Calculated properties

Calculations on rhombohedral Mg2Zn3Al [No. 166] ((0001) plane strained biaxially by -0.8%) with r²SCAN yield a DOS within ~0.2 eV of EF of 0.306 states/eV per atom, a strain energy of 0.947 meV atom⁻¹ and a mean biaxial stress (tension positive) of -0.998 GPa.
With r²SCAN, we obtain for trigonal SrMgZnF6 [No. 163] a phonon free energy at 50 K of 48 meV atom⁻¹, a phonon free energy at 100 K of 46 meV atom⁻¹, a phonon free energy at 200 K of 33 meV atom⁻¹, a phonon free energy at 298 K of 12 meV atom⁻¹, a phonon free energy at 600 K of -95 meV atom⁻¹ and a phonon free energy at 1000 K of -293 meV atom⁻¹.
Calculations on MnSeO4 [Cmcm] with r2SCAN+U shifted to the HSE06 gap yield an optical absorption edge at 1 μm⁻¹ (direct transitions only) of 4.34 eV, a calculated onset–gap separation (E_onset − E_gap) of 0.68 eV, an optical absorption edge at 10 μm⁻¹ (direct transitions only) of 4.91 eV, a direct optical absorption coefficient α at λ = 589 nm of 0.00 per μm and a η_max of an ideal 0.5 μm thick solar cell (direct transitions only) of 0.0 %.
With PBEsol+DMFT, we obtain for tetragonal LaTi5Al4 [No. 123] (using the LaSc5Al4 cell parameters) a calculated VBM–CBM gap of 0.00 eV.
Calculations on A-cerium sesquioxide ((11-20) plane strained biaxially by -1.5%) with r²SCAN yield a magnetic moment of 0.40 μB/atom.
Calculations on tetragonal Sr2Au3In4Sn [No. 115] with r²SCAN yield an interband contribution to ε2 at 3 eV of 12 and an interband contribution to ε2 at 5 eV of 5.1.
With r²SCAN, we obtain for orthorhombic Ir3Zn5 [No. 65] an interband contribution to ε2 at 3 eV of 11 and an interband contribution to ε2 at 5 eV of 9.9.
With r²SCAN, we obtain for RuGa on α-Ga2O3(11-20) an interfacial energy of 1.19 J/m^2.
With r2SCAN+U, we obtain for MnSc2TiO6 [R3] a minimum titanium–oxygen bond distance d_min of 1.91 Å, a minimum scandium–oxygen bond distance d_min of 2.04 Å and a minimum manganese–oxygen bond distance d_min of 2.08 Å.
Calculations on Ruddlesden-Popper SrLa2Al2O7 (element: O) with r2SCAN, initial state alone yield a mean initial-state EB(O 1s) of 526.23 eV and a site-to-site spread (max − min) of O 1s binding energies in the initial-state approximation of 0.51 eV.
With r²SCAN, we obtain for hexagonal BaPd3Ge2 [No. 191] a density of states at the Fermi level of 0.67 per eV per atom.
Calculations on Gd2Ti2O7 [Fd-3m] with r²SCAN yield an elongation of the Wulff shape of 1, a Wulff shape flatness of 1, a surface energy weighted by Wulff facet area fractions of 1.244 J/m^2, an E_f of a 5 nm nanoparticle of -3.470 eV atom⁻¹ and a sphericity (Wulff construction) of 0.93.